BC2N [Pmm2] by SevenNet-l3i5 (machine-learned potential) => unit-cell volume (4 atoms) 23.72 Å³
monoclinic La2CuSi2 [No. 12] by PET-OMAD-S (machine-learned potential) => volume of the conventional unit cell 432.8 Å³, number of atoms in the cell 20
orthorhombic BaPtBi3 [No. 31] by DFT-PBEsol => volume of the conventional unit cell 303.2 Å³, number of formula units Z 2
monoclinic KLaHf2O6 [No. 12] by DFT-HSE06 => unit-cell volume 376.3 Å³, number of atoms in the cell 20
rhombohedral Be2Zn3SSe4 [No. 160] by DFT-r2SCAN => cell volume V (hexagonal axes, Z = 3) 598.5 Å³
tetragonal In2AlBP4 [No. 121] by r2SCAN+D3(BJ) => conventional cell volume 320.1 Å³, number of formula units Z 2
hexagonal TiRh3 [No. 194] by DFT-PBEsol => volume of the conventional unit cell (8 atoms) 110.0 Å³
tetragonal Zr2Ag [No. 139] by PET-OMat (a learned potential that was trained on PBE), at its own relaxed structure and not DFT's => volume of the conventional unit cell (6 atoms) 129.1 Å³
YNiAs [P63/mmc] by DFT-r2SCAN => volume of the conventional unit cell (6 atoms) 108.8 Å³
orthorhombic Ta4Cu3PtAl8 [No. 71] by PET-OMat-S (machine-learned potential) => unit cell volume (32 atoms) 501.6 Å³
YCuOSe [P4/nmm] by DFT-HSE06 => unit cell volume (8 atoms) 131.9 Å³
rock-salt TiC [Fm-3m] by DFT-PBE => cell volume (Z = 4) 81.45 Å³
HfTa2C3 [P-3m1] by MACE-MPA-0 (machine-learned potential) => unit-cell volume (Z = 1) 69.16 Å³
MnFeCo2Ni4 [Pmm2] by MEAM (force field) => unit cell volume (Z = 1) 90.20 Å³
monoclinic La2C2N4ClF [No. 6] by DFT-HSE06 => volume of the conventional unit cell 153.3 Å³, number of atoms in the cell 10
trigonal C2Si [No. 156] by DFT-PBE => unit-cell volume (Z = 2) 54.04 Å³, volume per atom 9.007 Å³